Calculated properties

La12Ru3In2 (I4/mmm); DFT-r2SCAN; field gradient Vzz (In) 6.37 ×10²¹ V/m²; field gradient's asymmetry (In) 0.99; quadrupole coupling size (In) 119 MHz; highest NQR line (In) 18.2 MHz
Mn$_2$Al (Cmcm, #63); DFT-r2SCAN; field gradient Vzz (Al) -0.83 ×10²¹ V/m²; field gradient's asymmetry (Al) 0.19; quadrupole coupling size (Al) 2.95 MHz; highest NQR line (Al) 0.878 MHz